1. Hg3MnS2F6 in P-3m1: HSE06 computed energy band gap 4.27 eV
2. triclinic C26H18Se2 in P-1, under 0.5 GPa pressure: LDA computed energy band gap 1.79 eV
3. tetragonal AlMoRh2 in P4/mmm: r2SCAN+rVV10 computed energy band gap 0.00 eV
4. orthorhombic Ag4Au4In3 in Immm: r²SCAN computed energy band gap 0.00 eV